thortveitite-type indium germanate (C2/m) was studied in r2SCAN, where its formation enthalpy equals -1.84 eV atom⁻¹.

B2 MgAg (+3% biaxial strain parallel to (001)) was studied in EAM (force field), where its frequency of the lowest Γ-point optical mode (negative values denote imaginary frequencies) equals 214.9 1/cm.

Sn2IF3 (Cmcm) was studied in r2SCAN+rVV10, where its volumetric mass density equals 5.30 g/cm3, its energy above the convex hull of competing phases equals -6 meV/atom and its cohesive energy equals 3.82 eV atom⁻¹.

zinc-blende CdTe (F-43m) (-2.4% biaxial strain in the (001) plane) was studied in WC, where its conduction-band effective mass equals 0.05 m_e. When unstrained CdTe (F-43m) is measured, the electron mass is 0.11 m_e (298 K).

Within PBEsol, CsCl-type ZrRu is found to have a Poisson's ratio (Voigt–Reuss–Hill average) of 0.315, a longitudinal sound velocity vl (polycrystalline) of 5.737 km s⁻¹, a transverse wave speed cT in a polycrystalline solid of 2.982 km s⁻¹ and a Debye temperature from elastic wave velocities of 387.6 K.

Within r2SCAN, NaCo2GaSe4 (I-42m) is found to have a volumetric mass density of 4.58 g/cm3 and a cohesive energy of 3.55 eV atom⁻¹.

Within r2SCAN+rVV10, AgMnP2S6 (C2) is found to have a volumetric mass density of 3.36 g/cm3, an energy above the convex hull of competing phases of 8 meV/atom and a cohesive energy of 3.66 eV atom⁻¹.

Na2HgO2 (I4/mmm) was studied in DD-r2SCANH with spin-orbit coupling, where its calculated electronic band gap equals 4.10 eV.

Within r2SCAN, BaZn2(PO4)2 (P2_1/c) is found to have a volumetric mass density of 3.96 g/cm3, an energy above the convex hull of competing phases of -35 meV/atom and a cohesive energy of 5.16 eV atom⁻¹.

K2AlSi (P4/nmm) was studied in r2SCAN, where its volumetric mass density equals 1.39 g/cm3, its energy above the convex hull of competing phases equals 37 meV/atom, its cohesive energy equals 2.57 eV atom⁻¹ and its electronic density of states at the Fermi level N(EF) equals 0.36 per eV per atom.

Within r2SCAN, Cu2ScInO4 (R-3m) is found to have a calculated Eg^dir of 1.57 eV.

hcp cadmium (P6_3/mmc) (-0.8% [0001] uniaxial strain) was studied in PET-OMat-S (machine-learned potential) (remark: doubtful: it relaxed to a cell whose proportions differ from the given one's by over 8%), where its frequency of the lowest Γ-point optical mode (negative values denote imaginary frequencies) equals 39.43 1/cm.